DFT results

compound, symmetry, theory, remark, highest zone-center phonon [cm⁻¹]
NbW2, P-3m1, PET-OMAD-S (machine-learned potential), without LO-TO splitting, 221